First-principles data

## Ca3FeN3 in Cmcm, #63
DFT (r2SCAN) results
modulus of rigidity (G): 49.9 GPa
elastic modulus: 127 GPa
transverse contraction ratio: 0.27
density ρ: 3.40 g/cm³
K: 93.8 GPa
universal anisotropy index A^U: 0.39